DFT results

| Compound | Symmetry | Method | Electron mass within layers [m_e] | Electron density of states mass [m_e] | Effective density of conduction states at 300 K [per cm³] | Distance to the next conduction band [eV] | Hole mass [m_e] | Hole mass within layers [m_e] |
|---|---|---|---|---|---|---|---|---|
| AsS2 | C2/m, no. 12 | r2SCAN+rVV10 | 0.36 | 1.4 | 4e+19 | 0.13 | 0.34 | 0.23 |
| BiRhBr6 | C2, no. 5 | r2SCAN+rVV10 | 2.4 | 2.0 | 7.1e+19 | 0.23 | 2.4 | 2.5 |